According to r2SCAN meta-GGA, C3GeSn4 in P-43m has a ΔE_mix vs. F-43m SnC and F-43m SnGe of 229.4 meV/atom.